Simulation summary

chalcopyrite AgGaSe2 (space group I-42d), Co on Ga's site | DFT-HSE06 | (−/0) level relative to the valence band maximum 0.03 eV | (−/0) level's depth below the conduction band minimum 1.41 eV
tetragonal calcium selenogallate (CaGa₂Se₄) (space group I422, tetragonal), Ga_Ca | r2SCAN+rVV10 with HSE06 band edges | (0/+) level relative to the valence band maximum 0.85 eV | (0/+) level's depth below the conduction band minimum 1.77 eV | (−/0) level relative to the valence band maximum 0.95 eV | (−/0) level's depth below the conduction band minimum 1.67 eV
cubic boron monoarsenide, Hᵢ-V_B associate | DFT-r2SCAN | (−/0) level relative to the valence band maximum 0.38 eV | (2−/−) level relative to the valence band maximum 0.86 eV
orthorhombic BaIn₂Se₄ (space group Fddd, orthorhombic), Sn_In, site 32h at 0.12 0.26 0.75 | DD-RSH-CAM | (0/+) level relative to the valence band maximum 2.41 eV | (0/+) level's depth below the conduction band minimum 0.80 eV | (−/0) level relative to the valence band maximum 2.52 eV | (−/0) level's depth below the conduction band minimum 0.69 eV